DFT results

Compound, Symmetry, Theory, Result
Zn2Sn2SbP3, C2, DFT (LDA), unit cell volume 376.1 Å³; number of formula units Z 2
Cs₅HF₄, No. 12, SevenNet-l3i5 (machine-learned potential), volume of the unit cell (Z = 2) 592.0 Å³
InTlRbCsTe₂, No. 6, DFT-PBEsol, cell volume (Z = 2) 500.1 Å³
VNbO₅, No. 84, DFT (r2SCAN), unit-cell volume 348.3 Å³; number of atoms in the cell 28
Ag2TeS, Cmc21, PET-MAD-S 1.6 (machine-learned potential), unit cell volume 399.0 Å³; number of formula units Z 4
Ta2WMo3, Amm2, DFT (r2SCAN), unit cell volume (12 atoms) 196.4 Å³; volume per atom 16.37 Å³
MgV2S6, C2/m, DFT-PBEsol, conventional cell volume 398.7 Å³; number of atoms in the cell 18
SnO2, P3221, HSEsol, volume of the conventional unit cell (9 atoms) 154.5 Å³
Sc2InTe4, Cmcm, r2SCAN+rVV10, cell volume 822.6 Å³; number of formula units Z 4
Ag2SnGeAs2, P1, DFT (r2SCAN), unit cell volume 141.8 Å³; number of formula units Z 1; volume per atom 23.63 Å³
AgLiRb₂Br₂Cl₂, No. 25, PET-OMat-S (machine-learned potential), unit-cell volume 251.2 Å³; number of atoms in the cell 8
MnScGe₂, No. 55, DFT (r2SCAN), unit cell volume 801.1 Å³; number of atoms in the cell 48
RbBr₃, No. 62, r2SCAN+rVV10, unit cell volume 544.3 Å³; number of formula units Z 4
Pd2GeSi, Pmn21, DFT-PBEsol, conventional cell volume 121.5 Å³; number of formula units Z 2
rock-salt InSb, Fm-3m, DFT (r2SCAN), volume of the unit cell 226.0 Å³; number of atoms in the cell 8
MoRu, P21/m, DFT (r2SCAN), unit cell volume 58.75 Å³; number of atoms in the cell 4
ThNb3O6, P6322, DFT (r2SCAN), volume of the unit cell 265.6 Å³; number of formula units Z 2
RuBe3AlB, R3m, r2SCAN+rVV10, unit cell volume (hexagonal axes) 159.5 Å³; number of formula units Z 3
Ni12SnSi3, P4/mmm, BEEF-vdW, unit cell volume 183.2 Å³; number of formula units Z 1
Sn₂Ni₂Cu₃Ag, No. 38, MACE-MPA-0 (machine-learned potential), unit cell volume 235.7 Å³; number of atoms in the cell 16; volume per atom 14.73 Å³
CuZrSi₂, No. 129, DFT (LDA), conventional cell volume 118.6 Å³; number of formula units Z 2
BiSr₂RbO₅, No. 71, MACE-MPA-0 (machine-learned potential), volume of the unit cell 322.9 Å³; number of atoms in the cell 18
Hf₃N₂O₃, No. 63, MACE-MPA-0+D3(BJ) (machine-learned potential), conventional cell volume (32 atoms) 446.5 Å³
GaAl₂In₃P₅As, No. 1, DFT-PBE, cell volume V 286.8 Å³; number of formula units Z 1
Ba2NiMoS6, Fm-3m, DFT-PBEsol, cell volume 822.3 Å³; number of formula units Z 4
molybdomenite (PbSeO₃), -, hybrid DFT (HSE06), conventional cell volume 164.2 Å³; number of formula units Z 2
VPbCuF₇, No. 5, PBE+U, volume of the unit cell (Z = 4) 557.6 Å³
GaHfGe, No. 63, DFT-PBEsol, unit cell volume (12 atoms) 208.7 Å³
SnMg₂O₄, No. 55, DFT-PBEsol, unit cell volume 156.2 Å³; number of formula units Z 2; volume per atom 11.15 Å³
Cs₂TeO₃, No. 150, DFT-PBEsol, unit-cell volume 310.9 Å³; number of formula units Z 2
Tl₃Er₅, No. 140, r2SCAN+rVV10, cell volume V 874.2 Å³; number of formula units Z 4
Ga₂ZnSiAs₄, No. 121, DFT (r2SCAN), unit cell volume 353.6 Å³; number of formula units Z 2